crystal & symmetry & method & result \\
\hline
ordered KIn$_{0.5}$Ga$_{0.5}$H$_{2}$ & Amm2, orthorhombic & SG4 & unit cell volume (16 atoms) 311.5 Å³ \\
PrP$_{3}$O$_{9}$·3H$_{2}$O & P$\bar{6}$, hexagonal & r2SCAN meta-GGA & cell volume (Z = 1) 236.7 Å³ \\
GaAlCs$_{2}$C$_{4}$O$_{12}$ & P$\bar{1}$, triclinic & GGA-PBEsol & conventional cell volume 265.8 Å³; number of formula units Z 1 \\
ScInAlN3 & P3m1 & GGA-PBEsol & unit-cell volume (Z = 2) 160.1 Å³; volume per atom 13.34 Å³ \\
Al$_{2}$CoNiO$_{6}$ & R3, rhombohedral & r2SCAN+U & conventional cell volume (hexagonal axes) 265.5 Å³; number of atoms in the cell 30 \\
CaBaGe & P6$_{3}$/mmc, hexagonal & GGA-PBE & cell volume V 203.9 Å³; number of formula units Z 2 \\
C$_{22}$H$_{26}$Cl$_{2}$N$_{6}$Pd & P$\bar{1}$, triclinic & r2SCAN+rVV10 & unit-cell volume 546.1 Å³; number of atoms in the cell 57 \\
Nb$_{3}$ScO$_{9}$ & P2$_{1}$/m, monoclinic & r2SCAN meta-GGA & volume of the conventional unit cell 304.5 Å³; number of formula units Z 2; volume per atom 11.71 Å³ \\